- wurtzite AlP: DFT-LDA volume of the conventional unit cell 80.03 Å³, number of formula units Z 2
- Cd4Te3Se (R3m, no. 160): GGA-PBEsol volume of the conventional unit cell (hexagonal axes) 624.4 Å³, number of formula units Z 3
- WMoO6 (P4/mmm, no. 123): GGA-PBE volume of the conventional unit cell 112.1 Å³, number of formula units Z 1
- pyrite-type RuO2: AM05 volume of the conventional unit cell (Z = 4) 111.6 Å³, volume per atom 9.300 Å³
- Ga2SnCl8 (C2/m): optB86b-vdW volume of the conventional unit cell (22 atoms) 626.6 Å³
- GdCoPb5 (P4/mmm, no. 123): GGA-PBEsol volume of the conventional unit cell 177.8 Å³, number of formula units Z 1
- LaYIn2O6 (P4/mmm, no. 123): GGA-PBEsol volume of the conventional unit cell (Z = 1) 137.5 Å³
- BaAg2Sn2 (I4/mmm): GGA-PBEsol volume of the conventional unit cell (10 atoms) 260.0 Å³, volume per atom 26.00 Å³
- Zr2WTiSi4 (Pm, no. 6): MS-B86bl volume of the conventional unit cell 127.7 Å³, number of atoms in the cell 8
- Mn3HF5 (I41md): r²SCAN+U volume of the conventional unit cell 919.4 Å³, number of atoms in the cell 72
- ScGaAl2N4 (Pm, no. 6): GGA-PBEsol volume of the conventional unit cell 92.63 Å³, number of atoms in the cell 8
- rock salt BaO (Fm-3m, no. 225): GGA-PBEsol volume of the conventional unit cell (Z = 4) 167.5 Å³, volume per atom 20.94 Å³
- Mn2CoNb2O8 (C2/c): PBE+U volume of the conventional unit cell (52 atoms) 625.0 Å³
- hcp Pt (P63/mmc): GFN1-xTB (tight binding) (remark: doubtful: it relaxed to a cell whose proportions differ from the given one's by over 8%) volume of the conventional unit cell (2 atoms) 35.35 Å³
- Cu2Mg3Ni2O8 (C2/m, no. 12): r2SCAN meta-GGA volume of the conventional unit cell (Z = 2) 292.2 Å³
- WMoS2Te2 (P3m1, no. 156): rev-vdW-DF2 volume of the conventional unit cell 127.1 Å³, number of formula units Z 1
- KCaClBr2 (Cmcm, no. 63): GGA-PBEsol volume of the conventional unit cell (20 atoms) 593.2 Å³
- SrPbSn2O6 (P4_2/mcm, no. 132): HSE06 hybrid DFT volume of the conventional unit cell 266.9 Å³, number of formula units Z 2
- Li2Mg8Sn5 (Imm2, no. 44): GGA-PBE volume of the conventional unit cell (30 atoms) 779.1 Å³, volume per atom 25.97 Å³
- perovskite Ti3AlC: GGA-PBEsol volume of the conventional unit cell (5 atoms) 70.95 Å³
- TaRhCoZn (F-43m, no. 216): rMS-RPBEl volume of the conventional unit cell (Z = 4) 221.9 Å³
- TiVGe (Pmm2): SevenNet-0 (machine-learned potential) (remark: doubtful: it relaxed to a cell whose proportions differ from the given one's by over 8%) volume of the conventional unit cell 91.05 Å³, number of atoms in the cell 6
- Eu2H2ICl (P4/nmm, no. 129): r2SCAN meta-GGA volume of the conventional unit cell 266.0 Å³, number of formula units Z 2
- ZnGeP2 (P-4m2, no. 115): PET-MAD-S 1.6 (machine-learned potential) volume of the conventional unit cell (4 atoms) 79.90 Å³, volume per atom 19.98 Å³
- Au5In2Bi2 (P-3m1, no. 164): r2SCAN meta-GGA (remark: doubtful: it relaxed to a cell whose proportions differ from the given one's by over 8%) volume of the conventional unit cell (Z = 1) 212.0 Å³
- Sr4AuIn3 (Pmm2): r2SCAN meta-GGA volume of the conventional unit cell 272.7 Å³, number of atoms in the cell 8
- SbSeBr (Cmc2_1, no. 36): r²SCAN+D3(BJ) volume of the conventional unit cell 359.1 Å³, number of atoms in the cell 12
- Li3Si (Pm-3m): GGA-PBEsol volume of the conventional unit cell (Z = 1) 59.83 Å³
- HfTiN2 (P63/mmc): r2SCAN meta-GGA volume of the conventional unit cell 85.52 Å³, number of formula units Z 2
- MnFe3 (P4/mmm): MACE-MPA-0 (machine-learned potential) volume of the conventional unit cell 45.87 Å³, number of formula units Z 1
- InB5Sb6 (P3m1, no. 156): PET-OMAD-S (machine-learned potential) volume of the conventional unit cell (12 atoms) 240.8 Å³
- RhPt8Al2 (C2/m, no. 12): r2SCAN meta-GGA volume of the conventional unit cell 325.9 Å³, number of atoms in the cell 22